| Compound | Symmetry | Theory | Cell volume V [Å³] | Number of formula units Z | Volume per atom [Å³] |
|---|---|---|---|---|---|
| orthorhombic Sr3MgIn | Cmcm | r2SCAN+SOC | 775.4 | 4 | 38.77 |